Calculated properties

With DFT (PBEsol), we obtain for trigonal PtCuAl₂ (#156) a unit-cell volume (4 atoms) of 57.86 Å³. With r2SCAN meta-GGA, we obtain for NaLiHgGe (Pnma) a unit-cell volume of 335.7 Å³, a number of formula units Z of 4 and a volume per atom of 20.98 Å³. With r2SCAN+rVV10, we obtain for cubic Fr₂LiAmI₆ (#225) a unit-cell volume of 1726 Å³, a number of formula units Z of 4 and a volume per atom of 43.16 Å³. With r2SCAN meta-GGA, we obtain for orthorhombic BeSc₂S₄ (#62) a unit-cell volume of 547.1 Å³ and a number of formula units Z of 4. With MACE-MPA-0+D3(BJ) (machine-learned potential), we obtain for PbZrO3 (Amm2) a unit-cell volume (Z = 2) of 149.6 Å³ and a volume per atom of 14.96 Å³. With r2SCAN+rVV10, we obtain for Ru3Ir2Ag (P3m1) a unit-cell volume (Z = 1) of 84.99 Å³. Calculations on orthorhombic TaIrBe (#62) with DFT (PBE) yield a unit-cell volume (Z = 4) of 169.6 Å³. With DFT (PBEsol), we obtain for orthorhombic InAl₃P₃Sb (#25) a unit-cell volume of 188.4 Å³ and a number of formula units Z of 1.